According to PBEsol, MgSc2HfO6 in R3 has a cell volume (hexagonal axes) of 343.9 Å³ and a number of atoms in the cell of 30.